DFT results

When Ga₂SrP₂ (space group P6₃/mmc) is calculated with r2SCAN+rVV10, the magnetic moment is 0.00 μB/formula unit. When Na₅H₅B₆O₁₄ (space group P-1) is calculated with r²SCAN, the magnetic moment is 0.00 μB/formula unit. We ran r²SCAN on PtPdS₂ (space group P-4m2) and found that its magnetic moment is 0.00 μB/formula unit. We ran r2SCAN+rVV10 on NpHCl₂ (space group P6₃/mmc) and found that its magnetic moment is 0.00 μB/formula unit. When HgSrBr₄ (space group I4₁/a) is calculated with r²SCAN, the magnetic moment is 0.00 μB/formula unit. When Sn₂IrOsNb₂ (space group R3m) is calculated with DFT-LDA, the magnetic moment is 0.00 μB/formula unit. We ran PBEsol+SOC on YCuMnGe2 (space group I-4m2) and found that its magnetic moment is 3.08 μB/formula unit. We ran GGA-PBEsol on Pt₆MoCr (space group P-6m2) (remark: doubtful: two programs disagree under PBEsol; another spin order may be lower) and found that its magnetic moment is 2.65 μB/formula unit. When InNbO3 (space group P1) is calculated with HSE, the magnetic moment is 0.00 μB/formula unit. We ran RPBE on perovskite RbMnF3 (space group Pm-3m) and found that its magnetic moment is 0.00 μB/formula unit. When B2 ruthenium aluminide (space group Pm-3m) is calculated with rVV10, the magnetic moment is 0.00 μB/formula unit. We ran GGA-PBE on Mg₂Yb₂Gd (space group I4/mmm) and found that its magnetic moment is 0.00 μB/formula unit. When Rh2Ni (space group Pmmn) is calculated with r2SCAN+rVV10 (remark: another spin order may be lower), the magnetic moment is 1.53 μB/formula unit. When CuCo2Se3 (space group P-3m1) is calculated with r²SCAN, the magnetic moment is 0.00 μB/formula unit. We ran SCAN on Co₃SiAl₂ (space group P4/mmm) and found that its magnetic moment is 1.53 μB/formula unit. When barium metatantalate (space group P-31m) is calculated with r2SCANh, the magnetic moment is 0.00 μB/formula unit.